Simulation summary

Crystal  Symmetry  System  Theory  Calculated band gap [eV]  experiment
awaruite (Ni3Fe)  -  under uniaxial strain of -1% in the [110] direction  hybrid DFT (HSE06)  0.0  -
cubic KBr  Pm-3m, #221  -  hybrid DFT (HSE06)  5.3  KBr (Fm-3m): band gap = 7.4 eV